At the r²SCAN level, trigonal Zn₂CuTmO₄ (P3̄m1) shows a density of 6.79 g/cm³ and an energy above competing phases of 28 meV/atom. According to r²SCAN, TiMnSi2 (Pbam) has an elastic constant (C11) of 292 GPa, an elastic constant (C12) of 52.7 GPa, an elastic constant (C13) of 79.1 GPa, an elastic constant (C22) of 324 GPa, an elastic constant (C23) of 93.5 GPa and an elastic constant (C33) of 353 GPa. According to r2SCAN+rVV10, a tetragonal SnBaAs₂(301) slab (I4̄2d) has a surface energy of 0.62 J/m2. At the HSE06 level, a rhombohedral LuFrS₂(112̄0) slab (R3̄m) (4.0 Å film) shows a surface electron affinity of 1.82 eV. According to r2SCAN+rVV10, K4LiPa3Te8 (R-3m) has a magnetic moment of 0.25 μB/atom. At the r2SCAN+rVV10 shifted to the HSE06 gap level, rhombohedral Bi₂CaTe₄ (R3̄m) shows a refractive index at long wavelengths of 3.80, an electronic permittivity of 14.4, a refractive index at 589 nm of 5.04, a birefringence at long wavelengths of 0.209, a birefringence at 589 nm of 0.593 and an onset of direct absorption at 1 per μm of 1.46 eV. According to HSE06, trigonal ThPdS₂ (P3m1) has a calculated least direct gap of 2.10 eV and a calculated band gap with spin-orbit coupling of 1.70 eV. According to HSE06, triclinic LuNaP₂S₆ (P1̄) has an electronic permittivity of 4.75, a refractive index of 2.18, a birefringence of 0.198, a reflectance below the gap of 0.137 and an electronic polarisability of 29.5 Å³ per formula unit. At the phonons alone in PBEsol, at 300 K level, orthorhombic Ti₂HfO (Cmmm) shows a mean free path of electrons at 300 K of 7.3 nm. At the r²SCAN level, PdGeAs4 (P21/c) shows an absorption of a small sphere in water (400 to 700 nm) of 10 μm²/μm³ and an absorption of a small sphere in water (700 to 1350 nm) of 3.1 μm²/μm³. At the r²SCAN level, hexagonal RhScY (P6̄2m) shows a permittivity at 633 nm (ε1) of 4.0 and a permittivity at 633 nm (ε2) of 13. According to AK13, AgSc2AlO5 (P3m1) has a reflectance at 589 nm of 16.75 %, a refractive index at 589 nm of 2.319, an extinction coefficient at 589 nm of 0.357, a refractive index at 193 nm of 2.484 and an extinction coefficient at 193 nm of 0.827. At the GGA-PBEsol level, cubic Ir₃Fe (Pm3̄m) shows a density of states within about 0.2 eV of the Fermi level of 1.166 states/eV per atom, a mean Fermi velocity of 5.014 10⁵ m/s, a spin polarisation near the Fermi level of 2.82 %, a shear modulus (Hill average) of 239.2 GPa, a Young's modulus (Hill average) of 588.4 GPa and an elastic constant C11 of 611.6 GPa. At the r²SCAN level, monoclinic ScNaSi₂O₆ (C2/c) shows a nearest neighbours (Si–O) of 1.60 Å, a nearest neighbours (Sc–O) of 2.01 Å and a nearest neighbours (Na–O) of 2.40 Å. According to HSE12s, TaNbV2N4 (Pmm2) has a volume of 9.5 Å³/atom. According to HSE06 + SOC, conduction-band electrons in rhombohedral CuSbS₃ (R3̄) has a highest power factor over relaxation time (300 K) of 5.1 ×10¹⁰ W/(m K² s), a highest power factor over relaxation time (600 K) of 13 ×10¹⁰ W/(m K² s) and a highest power factor over relaxation time (900 K) of 21 ×10¹⁰ W/(m K² s).